NaBaAgHfSe₄ in I-4, no. 82 by SevenNet-0 (machine-learned potential) → volume of the conventional unit cell 476.9 Å³, number of formula units Z 2, volume per atom 29.80 Å³